Simulation summary

formula & space group & functional & cell volume V (Z = 2) [Å³] \\
\hline
W2ReSi6 & C222 & r2SCAN meta-GGA & 239.0 \\